DFT results

A fluorine substitutional on oxygen (F$_{O}$) in In$_{2}$Ti$_{2}$O$_{7}$ (space group C2/m, monoclinic) (direct coordinates 0 0 0.5, Wyckoff symbol 2c) was studied in r2SCAN with HSE06 band edges (remark: further charges may be stable), where its charge-state transition level (+1/0) referenced to the VBM equals 3.89 eV and its charge-state transition level (+1/0) under the CBM equals 0.98 eV.
LiPdF6 (space group R-3) was studied in r²SCAN, where its interband part of Im ε(ω) at a photon energy of 0.5 eV equals 3.5, its interband part of Im ε(ω) at a photon energy of 0.75 eV equals 0.04, its interband part of Im ε(ω) at a photon energy of 1 eV equals 0.26, its interband part of Im ε(ω) at a photon energy of 1.25 eV equals 1.4, its interband part of Im ε(ω) at a photon energy of 1.5 eV equals 1.9 and its interband part of Im ε(ω) at a photon energy of 2 eV equals 1.5.
Within r²SCAN, YAgPd6O8 (space group Pm-3) is found to have a real part of the relative permittivity at 633 nm of 2.4 and an imaginary part of the dielectric constant at a wavelength of 633 nm of 11.
Within r²SCAN, a (1 1 0)-oriented surface of Mg$_{2}$InGa$_{2}$ (space group P4/mbm, tetragonal) (Ga-terminated, with Mg$_{2}$Ga$_{2}$ beneath) is found to have a work function Φ of 4.28 eV.
cubic RbPbF$_{3}$ was studied in r²SCAN (remark: has imaginary modes; without LO-TO splitting), where its maximum zone-center phonon frequency (no LO-TO splitting) equals 182 1/cm.
Ba$_{2}$Cu$_{2}$NiF$_{12}$ (space group P-1, triclinic) was studied in r2SCAN+U, where its Ba rms displacement from equilibrium along a, ⟨u_a²⟩^(1/2), at 298 K equals 0.111 Å, its rms displacement of Ba along the b axis at 298 K equals 0.090 Å, its u$_{rms}$,∥c(Ba, 298 K) equals 0.100 Å, its Cu rms displacement from equilibrium along a, ⟨u_a²⟩^(1/2), at 298 K equals 0.082 Å, its rms displacement of Cu along the b axis at 298 K equals 0.081 Å and its u$_{rms}$,∥c(Cu, 298 K) equals 0.084 Å.
Ca$_{3}$Ga$_{11}$ (space group Immm, orthorhombic) was studied in r²SCAN, where its interband part of Im ε(ω) at a photon energy of 3 eV equals 18 and its interband part of Im ε(ω) at a photon energy of 5 eV equals 5.1.
CdAl$_{2}$O$_{4}$ (space group P-42m, tetragonal) was studied in GGA-PBEsol, where its lowest zone-center optical phonon frequency (negative if imaginary) equals 112.5 1/cm, its mean electronic dielectric constant ε$_{∞}$ equals 3.307 and its static refractive index n(0) averaged over directions equals 1.819.
Within HSE, PbRu$_{2}$O$_{6}$ (space group P-31m, trigonal) is found to have a theoretical E$_{gap}$ of 1.28 eV.
Cu$_{2}$Ni$_{2}$Mo$_{3}$O$_{12}$ (space group C2/c, monoclinic) was studied in r2SCAN+U, where its volumetric mass density equals 4.73 g/cc.
Within r²SCAN, the 121Sb Mössbauer spectrum of Y5Au2Sb (space group I4/mcm) is found to have a Sb Mössbauer shift δ (w.r.t. InSb) of 1.69 mm/s, a Sb quadrupole coupling constant of 2.12 mm/s, an antimony electric field gradient (V$_{zz}$) of -4.84 ×10²¹ V/m² and a Sb-site field-gradient asymmetry parameter of 0.00.
Within r2SCAN+U, FeCrIrO$_{6}$ (space group P-31c, trigonal) is found to have a magnitude of the spin contribution to the iron magnetic moment in the presence of SOC of 3.98 μB, a magnitude of the spin contribution to the chromium magnetic moment in the presence of SOC of 2.20 μB, a magnitude of the spin contribution to the iridium magnetic moment in the presence of SOC of 0.82 μB and a total spin moment (SOC included) of 5.14 μB per formula unit.
Within r²SCAN, Rb$_{2}$Pb$_{2}$TeO$_{6}$ (space group C2/m, monoclinic) is found to have an electron effective mass at 3° from the a axis of 0.50 m0, an effective electron mass in the b direction of 0.56 m0 and a m$_{e}$* (3° from c*) of 2.0 m0.
Within r2SCAN+rVV10, orthorhombic PbCl$_{2}$(101) grown on chalcopyrite AgAlTe$_{2}$(110) is found to have an interface separation energy of 0.477 J m⁻², a minimum distance across the interface d$_{min}$ of 2.25 Å and an interface dipole of -0.928 eV.
Within r2SCAN+U and HSE06, Ag$_{2}$CrF$_{5}$ (space group Immm, orthorhombic) is found to have a frequency of the most intense IR-active phonon of 503 1/cm, a maximum IR mode intensity of 597 km/mol, a total integrated IR intensity of 2044 km/mol and a maximum polar-mode LO frequency ω$_{LO}$ of 624 1/cm.
SrPdAg$_{2}$In (space group Imm2, orthorhombic) was studied in r²SCAN, where its R at λ = 450 nm equals 56 %, its R at λ = 550 nm equals 68 %, its R at λ = 633 nm equals 75 % and its R at λ = 650 nm equals 76 %.
Within r²SCAN, SrAgCrSe$_{3}$ (space group P2$_{1}$/m, monoclinic) is found to have a second-order elastic constant C$_{11}$ of 69.0 GPa, a second-order elastic constant C$_{12}$ of 30.7 GPa, a second-order elastic constant C$_{13}$ of 45.1 GPa, a second-order elastic constant C$_{22}$ of 110 GPa, a second-order elastic constant C$_{23}$ of 40.0 GPa and a second-order elastic constant C$_{33}$ of 81.1 GPa.
Within r2SCAN with spin–orbit coupling, hole transport in Sn$_{3}$As$_{2}$Te$_{2}$S$_{4}$ (space group R-3m, rhombohedral) (remark: The undoped crystal's own electrons and holes change the coefficient by 10 μV/K or more up to 10¹⁸ per cm³ at 300 K, up to 10¹⁹ at 600 K and up to 10²⁰ at 900 K, and the second set's often at heavier doping and lower temperature too. Those values hang on the gap, and on giving electrons and holes the same relaxation time. r2SCAN usually makes a gap too narrow. HSE06 gives these bands a gap of 0.18 eV) is found to have a Seebeck coefficient α for a doping density of 1e+18/cm³ at 900 K of 63 μV K⁻¹, a Seebeck coefficient α for a doping density of 1e+19/cm³ at 900 K of 87 μV K⁻¹ and a Seebeck coefficient α for a doping density of 1e+20/cm³ at 900 K of 190 μV K⁻¹.
Within r²SCAN, SrAu$_{7}$In$_{2}$Si$_{2}$ (space group C2/m, monoclinic) is found to have a formation energy from the elements of -0.27 eV atom⁻¹.
Within r²SCAN, Tl$_{2}$SeO$_{4}$ (space group P2$_{1}$2$_{1}$2$_{1}$, orthorhombic) is found to have a band gap pressure coefficient of -62.7 meV/GPa, a theoretical dE_g/d ln V of 1.58 eV, a theoretical direct band gap deformation potential ∂E$_{g}$,dir/∂ln V of 1.81 eV and a bulk modulus of 25.2 GPa.
Within HSE, O vacancy in C4H8Li2O8 (space group P-1) (site 2i at 0.47 0.02 0.72) is found to have a charge-state transition level (+2/+1) referenced to the VBM of 0.36 eV, a charge-state transition level (+2/+1) under the CBM of 6.09 eV, a charge-state transition level (+1/0) referenced to the VBM of 0.76 eV and a charge-state transition level (+1/0) under the CBM of 5.69 eV.
Within r²SCAN, SrPt$_{2}$GaGe (space group P4/nmm, tetragonal) is found to have a color coordinate L* of 80, a CIELAB a* of 1, a b* value of 9 and a chroma in the CIE L*a*b* colour space of 9.
Within HSE, La$_{3}$LuBeS$_{7}$ (space group P6$_{3}$, hexagonal) is found to have a theoretical E$_{gap}$ of 2.34 eV.
WTcIr2 (space group Cmcm) was studied in r²SCAN, where its DOS at the Fermi level (SOC included) equals 0.51 per eV per atom.
Within r²SCAN, SrCuScS$_{3}$ (space group Cmcm, orthorhombic) (300 K) is found to have a lattice thermal conductivity along the a axis of 4.0 W m-1 K-1, a κ$_{L}$ along b of 2.1 W m-1 K-1 and a phonon thermal conductivity parallel to c of 2.2 W m-1 K-1.
Within r²SCAN, KAsF$_{6}$ (space group R-3, rhombohedral) (+1.5% axial strain in the [0001] direction) is found to have a lowest zone-center optical phonon frequency (negative if imaginary) of 67.25 1/cm, a mean electronic dielectric constant ε$_{∞}$ of 1.957, a static refractive index n(0) averaged over directions of 1.399 and a double refraction (n$_{e}$ − n$_{o}$) of 0.010.
Ag$_{2}$NiO$_{2}$ (space group R-3m, rhombohedral) was studied in r2SCAN+U (remark: In frozen waves, with the same functional and other k-points, the mode nearest to the one at 239 cm⁻¹ lies at 228, so that frequency is doubtful), where its percent change in lattice parameter a per 1% change in volume equals 0.36 and its percentage change in lattice constant c for a volume change of 1% equals 0.28.
RhPt$_{2}$ (space group Immm, orthorhombic) was studied in r2SCAN-L, where its near-Fermi-level density of states (DOS, window half-width ≈ 0.2 eV) equals 2.015 states/eV per atom and its Fermi velocity averaged over the Fermi surface equals 3.337 10⁵ m/s.
Within r²SCAN, Co$_{2}$RhAl$_{3}$ (space group P4/mmm, tetragonal) is found to have a largest local spin moment inside an integration sphere of 0.63 μB.
Within the RPA on formation and cohesion (on r2SCAN's orbitals), SrPd$_{2}$Ge$_{2}$ (space group I4/mmm, tetragonal) is found to have a RPA cohesive energy of 3.98 eV atom⁻¹ and a formation energy E$_{f}$ at the RPA level of -0.696 eV atom⁻¹.
MgCuAg (space group P4/nmm, tetragonal) was studied in r²SCAN, where its mean net atomic charge of Mg from Bader analysis equals 1.56 e, its mean net atomic charge of Cu from Bader analysis equals -0.82 e and its mean net atomic charge of Ag from Bader analysis equals -0.73 e.
Within HSE06 with r2SCAN's spin-orbit shift, Mo0.25W0.75Se2 on PtTeS (remark: unreliable, as it has next to no gap) is found to have a theoretical energy gap of PtTeS of 1.23 eV and a theoretical energy gap of Mo$_{0.25}$W$_{0.75}$Se$_{2}$ of 1.74 eV.